CuZn2Ga (P4/mmm) / r2SCAN meta-GGA / quadrupole coupling size (Zn) 12.0 MHz / highest NQR line (Zn) 3.59 MHz / field gradient Vzz (Ga) -7.77 ×10²¹ V/m² / field gradient's asymmetry (Ga) 0.00 / quadrupole coupling size (Ga) 32.1 MHz / highest NQR line (Ga) 16.1 MHz
CsScUS5 (Cmcm) / r2SCAN+rVV10 / quadrupole coupling size (Sc) 8.32 MHz / highest NQR line (Sc) 1.63 MHz
B4 Ca2 Pt1 Rh4 (Fmmm) / r2SCAN meta-GGA / quadrupole coupling size (B) 0.785 MHz / highest NQR line (B) 0.421 MHz
Cl4 Cs1 Ni1 Rb1 (P21/m) / r2SCAN+U+rVV10 / quadrupole coupling size (Rb) 8.77 MHz / highest NQR line (Rb) 5.01 MHz / field gradient Vzz (Ni) 4.40 ×10²¹ V/m² / field gradient's asymmetry (Ni) 0.72 / quadrupole coupling size (Ni) 17.2 MHz / highest NQR line (Ni) 9.33 MHz
Ge1 Ir4 La2 Sn3 (P-4m2) / r2SCAN meta-GGA / quadrupole coupling size (Ge) 20.0 MHz / highest NQR line (Ge) 3.34 MHz
TaCrGaC (P63mc) / r2SCAN meta-GGA / quadrupole coupling size (Cr) 2.75 MHz / highest NQR line (Cr) 1.38 MHz / field gradient Vzz (Ga) -13.3 ×10²¹ V/m² / field gradient's asymmetry (Ga) 0.00 / quadrupole coupling size (Ga) 55.1 MHz / highest NQR line (Ga) 27.5 MHz
As2 Ba6 N1 Se1 (P21/c) / r2SCAN+rVV10 / quadrupole coupling size (N) 0.439 MHz / highest NQR line (N) 0.389 MHz / field gradient Vzz (Se) 3.79 ×10²¹ V/m² / field gradient's asymmetry (Se) 0.98
C5H5NICl (P-1) / r2SCAN+rVV10 / quadrupole coupling size (I) 116 MHz / highest NQR line (I) 34.6 MHz / field gradient Vzz (Cl) 35.7 ×10²¹ V/m² / field gradient's asymmetry (Cl) 0.22 / quadrupole coupling size (Cl) 70.6 MHz / highest NQR line (Cl) 35.6 MHz
CaRu(BO3)2 (R-3) / r2SCAN meta-GGA / quadrupole coupling size (Ru) 246 MHz / highest NQR line (Ru) 73.5 MHz / field gradient Vzz (B) 2.75 ×10²¹ V/m² / field gradient's asymmetry (B) 0.07 / quadrupole coupling size (B) 2.70 MHz / highest NQR line (B) 1.35 MHz
Al1 O3 V1 (P21/m) / r2SCAN+U / quadrupole coupling size (V) 7.71 MHz / highest NQR line (V) 1.62 MHz
Ge2 Nb3 Si1 Ti3 (P-62m) / r2SCAN meta-GGA / quadrupole coupling size (Nb) 33.5 MHz / highest NQR line (Nb) 5.37 MHz / field gradient Vzz (Ge) 3.81 ×10²¹ V/m² / field gradient's asymmetry (Ge) 0.00 / quadrupole coupling size (Ge) 18.1 MHz / highest NQR line (Ge) 3.01 MHz
Ac1 Ba1 Mn1 N4 (P21/m) / r2SCAN meta-GGA / quadrupole coupling size (Mn) 14.2 MHz / highest NQR line (Mn) 4.23 MHz / field gradient Vzz (Ac) -18.8 ×10²¹ V/m² / field gradient's asymmetry (Ac) 0.90
Al1 Si1 Zr4 (I422) / r2SCAN meta-GGA / quadrupole coupling size (Al) 10.0 MHz / highest NQR line (Al) 3.00 MHz / field gradient Vzz (Si) 2.45 ×10²¹ V/m² / field gradient's asymmetry (Si) 0.00
SrLa2Ni (R3m) / r2SCAN meta-GGA / quadrupole coupling size (Ni) 4.33 MHz / highest NQR line (Ni) 2.16 MHz
Si1 Ti1 Zn2 (P4/mmm) / r2SCAN meta-GGA / quadrupole coupling size (Zn) 12.6 MHz / highest NQR line (Zn) 3.39 MHz / field gradient Vzz (Si) 4.75 ×10²¹ V/m² / field gradient's asymmetry (Si) 0.00
Ag1 Ba2 Li1 O4 (P4/mmm) / r2SCAN meta-GGA / quadrupole coupling size (O) 9.11 MHz / highest NQR line (O) 2.68 MHz
Sr2CoPtO6 (P21/c) / r2SCAN+U / quadrupole coupling size (Co) 147 MHz / highest NQR line (Co) 31.4 MHz
Ba1 Pa1 Rb1 S4 (I4mm) / r2SCAN+rVV10 / quadrupole coupling size (Ba) 34.8 MHz / highest NQR line (Ba) 17.4 MHz / field gradient Vzz (Pa) -17.0 ×10²¹ V/m² / field gradient's asymmetry (Pa) 0.00
Ba2 N6 W2 Zr1 (R-3m) / r2SCAN meta-GGA / quadrupole coupling size (N) 2.56 MHz / highest NQR line (N) 2.37 MHz
Au5 Bi4 Cu1 (I4) / r2SCAN meta-GGA / quadrupole coupling size (Bi) 86.4 MHz / highest NQR line (Bi) 13.7 MHz
As2 Co2 Nd1 (I4/mmm) / r2SCAN meta-GGA / quadrupole coupling size (As) 103 MHz / highest NQR line (As) 51.6 MHz
HfTi2C3 (P-3m1) / r2SCAN meta-GGA / quadrupole coupling size (Ti) 1.01 MHz / highest NQR line (Ti) 0.216 MHz
Cu1 Ni1 Pt6 (C2/m) / r2SCAN meta-GGA / quadrupole coupling size (Cu) 3.79 MHz / highest NQR line (Cu) 1.97 MHz
MoNi6Ga (P4/mmm) / r2SCAN meta-GGA / quadrupole coupling size (Ga) 1.98 MHz / highest NQR line (Ga) 0.992 MHz
Au1 Ca1 Mg1 (I4/mmm) / r2SCAN meta-GGA / quadrupole coupling size (Mg) 5.24 MHz / highest NQR line (Mg) 1.50 MHz
As1 Co1 Nb4 (P4/mcc) / r2SCAN meta-GGA / quadrupole coupling size (Co) 51.0 MHz / highest NQR line (Co) 10.9 MHz / field gradient Vzz (As) 17.4 ×10²¹ V/m² / field gradient's asymmetry (As) 0.00 / quadrupole coupling size (As) 131 MHz / highest NQR line (As) 65.3 MHz
Br2 F4 K2 Tc1 (C2/m) / r2SCAN meta-GGA / quadrupole coupling size (Tc) 39.7 MHz / highest NQR line (Tc) 6.60 MHz / field gradient Vzz (Br) 32.0 ×10²¹ V/m² / field gradient's asymmetry (Br) 0.02 / quadrupole coupling size (Br) 239 MHz / highest NQR line (Br) 119 MHz
CsPbIBr2 (P4/mbm) / r2SCAN+rVV10 / quadrupole coupling size (Br) 139 MHz / highest NQR line (Br) 69.6 MHz
delafossite-type CuTaN2 / r2SCAN meta-GGA / quadrupole coupling size (Ta) 1083 MHz / highest NQR line (Ta) 232 MHz / field gradient Vzz (N) 1.22 ×10²¹ V/m² / field gradient's asymmetry (N) 0.00 / quadrupole coupling size (N) 0.601 MHz / highest NQR line (N) 0.450 MHz
Ni1 Sc1 Zn1 (Cmcm) / r2SCAN meta-GGA / quadrupole coupling size (Ni) 5.36 MHz / highest NQR line (Ni) 2.68 MHz / field gradient Vzz (Zn) 7.07 ×10²¹ V/m² / field gradient's asymmetry (Zn) 0.53 / quadrupole coupling size (Zn) 20.8 MHz / highest NQR line (Zn) 5.96 MHz
paraelectric KH2AsO4 / r2SCAN meta-GGA / quadrupole coupling size (H) 0.029 MHz / highest NQR line (H) 0.023 MHz / field gradient Vzz (As) 1.07 ×10²¹ V/m² / field gradient's asymmetry (As) 0.00 / quadrupole coupling size (As) 8.04 MHz / highest NQR line (As) 4.02 MHz
La1 Pd6 Zn1 (P4/mmm) / r2SCAN meta-GGA / quadrupole coupling size (Zn) 2.05 MHz / highest NQR line (Zn) 0.616 MHz